Computed values

CaCdCu4O6 (space group Pmm2); DFT-PBEsol; conventional cell volume (Z = 1) 143.3 Å³
tetrarooseveltite (BiAsO4); PET-OMAD-S (machine-learned potential); unit cell volume 305.9 Å³; number of atoms in the cell 24
Bi2V2WMoO14 (space group P-1); r²SCAN+rVV10; unit-cell volume (40 atoms) 510.0 Å³; volume per atom 12.75 Å³
Ca2Co3O5 (space group Cmmm); DFT-PBEsol; cell volume V 223.4 Å³; number of atoms in the cell 20
PtCoGeSi (space group P21/m); AM05; unit-cell volume (Z = 2) 110.1 Å³
ordered Cd0.5Mg0.5Se (space group P3m1); DFT (LDA); volume of the unit cell (4 atoms) 104.6 Å³; volume per atom 26.14 Å³
Mo4Rh2AlNi (space group P4/mmm); PET-OMat-S (machine-learned potential); volume of the unit cell (8 atoms) 116.1 Å³
HfPtSi2 (space group Pmc21); MACE-MPA-0 (machine-learned potential) (remark: doubtful: it relaxed to a cell whose proportions differ from the given one's by over 8%); volume of the unit cell 132.3 Å³; number of atoms in the cell 8